Calculations on C16H40Br6Mg4O5 (space group I-4) with r2SCAN+rVV10 yield a field gradient Vzz (Mg) of -3.52 ×10²¹ V/m², a field gradient's asymmetry (Mg) of 0.03, a quadrupole coupling size (Mg) of 16.9 MHz and a highest NQR line (Mg) of 5.08 MHz.

Calculations on NaBaLaBr6 (space group P-31c) with r2SCAN + SOC yield a valence spin splitting of 0.00 meV, a valence spin splitting coefficient α of 0.00 eV Å, a conduction spin splitting of 0.00 meV and a conduction spin splitting coefficient α of 0.00 eV Å.

With PET-OMAD-S (machine-learned potential), we obtain for CaZrO3 (space group R3c) a bulk modulus of 146 GPa. Measurements on CaZrO3 (Pnma) find a bulk modulus of 154 GPa.

Calculations on YSnTe3 (space group C2/m) with r2SCAN+rVV10 yield a bulk modulus of 37 GPa.

Calculations on Cu2ZnSnS4 (space group I-4) with r²SCAN yield a distance to the next valence band of 0.00 eV.

Calculations on Ti5NbC6 (131) (space group C2/m) with r²SCAN yield a work function of 4.19 eV.

With r2SCAN with the coupling to phonons, we obtain for Sc4GeS3 (space group R-3m) (spin-orbit: if heavy) a Sommerfeld coefficient γ in r2SCAN, with any correction for spin-orbit coupling of 10.67 mJ/(mol K²).

With r2SCAN+rVV10 with HSE06 band edges, we obtain for O vacancy in C20H14O2 (space group P-1) a unpaired electrons (charge +1) of 1 and a unpaired electrons (charge 0) of 2.

With r2SCAN+U+rVV10, we obtain for NiMn2O8 (space group P-3) a layer net moment of 2 μB per formula unit, a layer thickness between outermost nuclei of 6.56 Å, a layer strain when freed of -0.5 %, a layer spacing in the crystal of 6.79 Å and a shortest contact between layers of 2.86 Å.

Calculations on a randomly substituted solid solution of Pb0.875Ni0.125S (space group Fm-3m) with r2SCAN+rVV10 yield a formation energy of -0.58 eV/atom.

Calculations on Mo2Se3S (space group P-6m2) with r2SCAN+rVV10 yield a vibrational free energy (50 K) of 42 meV/atom, a vibrational free energy (100 K) of 39 meV/atom, a vibrational free energy (200 K) of 26 meV/atom, a vibrational free energy (298 K) of 3 meV/atom, a vibrational free energy (600 K) of -109 meV/atom and a vibrational free energy (1000 K) of -316 meV/atom.

With HSE, we obtain for YBO3 (space group P-1) a computed band gap of 7.20 eV.

Calculations on Cu2SiO3 (space group Imm2) with r2SCAN + SOC (remark: The undoped crystal's own electrons and holes change the coefficient by 10 μV/K or more up to 10¹⁸ per cm³ at 600 K and up to 10¹⁹ at 900 K, and the second set's often at heavier doping and lower temperature too. Those values, of which some even have their sign reversed, hang on the gap, and on giving electrons and holes the same relaxation time. r2SCAN usually makes a gap too narrow. HSE06 gives these bands a gap of 2.34 eV; The holes are so heavy that they may hop rather than move in bands, which the calculation assumes) yield a undoped conductivity over relaxation time (a, 600 K) of 0.0015 ×10¹⁸ per Ω m s, a undoped conductivity over relaxation time (a, 900 K) of 0.059 ×10¹⁸ per Ω m s, a undoped conductivity over relaxation time (b, 600 K) of 0.0018 ×10¹⁸ per Ω m s, a undoped conductivity over relaxation time (b, 900 K) of 0.069 ×10¹⁸ per Ω m s, a undoped conductivity over relaxation time (c, 600 K) of 0.0011 ×10¹⁸ per Ω m s and a undoped conductivity over relaxation time (c, 900 K) of 0.043 ×10¹⁸ per Ω m s.

With r²SCAN, we obtain for Li8GeO6 (space group P63cm) (at 600 K) a lattice thermal conductivity within one 100 nm grain (a) of 3.4 W/(m K), a lattice thermal conductivity within one 100 nm grain (b) of 3.4 W/(m K) and a lattice thermal conductivity within one 100 nm grain (c) of 3.1 W/(m K).

Calculations on the (10-10) surface of wurtzite BP (space group P63mc) (ending in BP over BP) with r²SCAN yield an empty surface states below conduction bottom of 0.73 eV and a tensile surface stress averaged over directions of -0.8 N/m.

With r2SCAN + SOC, we obtain for SbS2 (space group C2/m) a undoped Seebeck coefficient (best conducting, 600 K) of -153 μV/K, a undoped Seebeck coefficient (best conducting, 900 K) of -128 μV/K, a undoped Seebeck coefficient (second, 600 K) of 522 μV/K, a undoped Seebeck coefficient (second, 900 K) of 344 μV/K, a undoped Seebeck coefficient (third, 600 K) of -412 μV/K and a undoped Seebeck coefficient (third, 900 K) of -212 μV/K.

With GGA-PBEsol, we obtain for Ag2CdSiTe4 (space group I-42m) a formation energy of -0.10 eV/atom.

With r2SCAN+rVV10, we obtain for RbBaPS4 (space group Pnma) a formation energy of -1.43 eV/atom.

With r²SCAN, we obtain for Sc2CoCuSn2 (space group Pmc21) a density of 6.62 g/cm³, an energy above competing phases of 67 meV/atom, a cohesive energy of 4.34 eV/atom and a states at Fermi level of 0.27 per eV per atom.

With r2SCAN+U, we obtain for Mn2FeNbO6 (space group R3) (temperature: 600 K) a median free path (heat carriers) of 14 nm, a median speed (heat carriers) of 3.5 km/s and a median lifetime (heat carriers) of 3.3 ps.

With r²SCAN, we obtain for PtAu2In4 (space group P-1) a states at the Fermi level per eV per atom of its element (Pt 5d) of 0.22, a states at the Fermi level per eV per atom of its element (Au 5d) of 0.069, a states at the Fermi level per eV per atom of its element (In 5s) of 0.10 and a states at the Fermi level per eV per atom of its element (In 5p) of 0.41.

Calculations on Li2Co(PO4)F (space group Pnma) with r2SCAN+U yield an energy above hull of 0.0 meV/atom and a density of 3.44 g/cm³.

With r²SCAN, we obtain for C15 Laves phase CeRh2 a formation energy of -0.75 eV/atom.

With r2SCAN with HSE06 band edges, we obtain for H in an interstitial position (H_i) in Na5Pr4Si4O16F (space group I-4) (remark: 4f levels left out) a transition level above valence band (+1/-1) of 4.09 eV and a transition level below conduction band (+1/-1) of 2.15 eV.

With r²SCAN, we obtain for Ir6Al2B (space group Fm-3m) a nearest neighbours (Ir–B) of 2.03 Å and a nearest neighbours (Ir–Al) of 2.78 Å.

With r2SCAN+rVV10 with HSE06 band edges, we obtain for the copper gallium sulfide (101)/cubic lanthanum oxide (110) heterojunction a valence offset (film less substrate) of 1.24 eV and a conduction offset (film less substrate) of -1.49 eV.

Calculations on a neutral Hg vacancy (site 1 of 2) in Cd3Hg2Te5 (space group Cm) (30-atom cell, from the pure elements) with r2SCAN+D4 (remark: doubtful: it includes the strain energy of another functional's geometry) yield a formation energy of 1.95 eV.

Calculations on CoFeO(PO4) (space group Pnma) (temperature: 300 K) with r2SCAN+U yield a lattice thermal conductivity (a) of 2.7 W/(m K), a lattice thermal conductivity (b) of 5.0 W/(m K) and a lattice thermal conductivity (c) of 3.0 W/(m K).

With r²SCAN, we obtain for V3Mn2 (space group P4/mmm) a states at the Fermi level per eV per atom of its element (V 3d) of 0.61 and a states at the Fermi level per eV per atom of its element (Mn 3d) of 0.27.

With r²SCAN, we obtain for LaCuZnGe2 (space group I-4m2) an interband ε2 (0.5 eV) of 24, an interband ε2 (0.75 eV) of 25, an interband ε2 (1 eV) of 31, an interband ε2 (1.25 eV) of 29, an interband ε2 (1.5 eV) of 24 and an interband ε2 (2 eV) of 21.

With PBE0, we obtain for Na3Sr2TaO6 (space group Fddd) a static dielectric constant of 14.1.

Calculations on As substituting for Sb (site 2 of 5) in BeSb2 (space group C2/c) (1 in 32) with GGA-PBEsol yield a computed gap between filled and empty levels of 0.080 eV.